Calculated properties

FeSi (space group P6/mmm, No. 191); DFT (PBEsol) (remark: other calculations of this phase find no net moment); total magnetic moment per formula unit 1.10 μB
FePtNi2 (space group Cmmm, No. 65); LAK (remark: another spin order may be lower); total magnetic moment per formula unit 5.11 μB
double perovskite Ba2InNbO6; DFT (r2SCAN); total magnetic moment per formula unit 0.00 μB
ZnAlPSe (space group R3m, No. 160); HSE06+D3; total magnetic moment per formula unit 0.00 μB
SrCaIr2O6 (space group Amm2, No. 38); DFT (PBEsol); total magnetic moment per formula unit 0.27 μB
Co3Cu (space group I4/mmm); hybrid DFT (HSE06) (remark: another spin order may be lower); total magnetic moment per formula unit 5.98 μB
VNi4Pt3 (space group I4/mmm); DFT (r2SCAN); total magnetic moment per formula unit 0.30 μB
MgNi2Pd9Te2 (space group P4/mmm); DFT (r2SCAN) (remark: the magnetic order is undecided); total magnetic moment per formula unit 2.19 μB